DFT-r2SCAN run on cubic double perovskite barium bismuthate finished: shear modulus = 60.8 GPa, Young's modulus = 156 GPa, Poisson ratio = 0.29, density = 7.84 g/cm³, hydrostatic bulk modulus = 121 GPa, universal anisotropy index = 0.50 [experiment: BaBiO3 (C2/m): bulk modulus = 157 GPa (high-pressure X-ray diffraction); BaBiO3 (orthorhombic): density = 7.88 g/cm³]
DFT-r2SCAN run on AuMg2Pt (P4/mmm) finished: shear modulus = 31.0 GPa, Young's modulus = 84.9 GPa, Poisson ratio = 0.37, density = 11.1 g/cm³, hydrostatic bulk modulus = 110 GPa, universal anisotropy index = 6.7
DFT-r2SCAN run on Co3H2LiNi4 (P-3m1) finished: shear modulus = 77 GPa, Young's modulus = 201 GPa
DFT-r2SCAN run on InNa2O12P3Ti (Cc) finished: shear modulus = 47 GPa, Young's modulus = 123 GPa
DFT-r2SCAN run on InPd2Sc4Zn (R-3m) finished: shear modulus = 34.0 GPa, Young's modulus = 91.4 GPa, Poisson ratio = 0.34, density = 6.21 g/cm³, hydrostatic bulk modulus = 97.2 GPa, universal anisotropy index = 0.60
DFT-r2SCAN run on Au5Zn2 (C2/c) finished: shear modulus = 21.2 GPa, Young's modulus = 60.2 GPa, Poisson ratio = 0.42, density = 15.9 g/cm³, hydrostatic bulk modulus = 127 GPa, universal anisotropy index = 1.6
r2SCAN+rVV10 run on AsIn3Te6 (P-1) finished: shear modulus = 9 GPa, Young's modulus = 25 GPa
DFT-r2SCAN run on IrZr8 (I4/mmm) finished: shear modulus = 18.9 GPa, Young's modulus = 53.5 GPa, Poisson ratio = 0.41, density = 7.87 g/cm³, hydrostatic bulk modulus = 103 GPa, universal anisotropy index = 15
DFT-r2SCAN run on Ba2PPd3 (Pmm2) finished: shear modulus = 21.2 GPa, Young's modulus = 57.2 GPa, Poisson ratio = 0.35, density = 6.83 g/cm³, hydrostatic bulk modulus = 61.3 GPa, universal anisotropy index = 0.48
r2SCAN+rVV10 run on C18H32Cl2N12O4Zn (P-1) finished: shear modulus = 3.9 GPa, Young's modulus = 10.6 GPa, Poisson ratio = 0.36, density = 1.55 g/cm³, hydrostatic bulk modulus = 12.1 GPa, universal anisotropy index = 3.3
r2SCAN+rVV10 run on Ag2GeTe4Zn (I-42m) finished: shear modulus = 15.3 GPa, Young's modulus = 41.6 GPa, Poisson ratio = 0.36, density = 5.97 g/cm³, hydrostatic bulk modulus = 48.4 GPa, universal anisotropy index = 0.78
DFT-r2SCAN run on CuMoPd6 (P4/mmm) finished: shear modulus = 78.4 GPa, Young's modulus = 208 GPa, Poisson ratio = 0.33, density = 11.4 g/cm³, hydrostatic bulk modulus = 201 GPa, universal anisotropy index = 1.4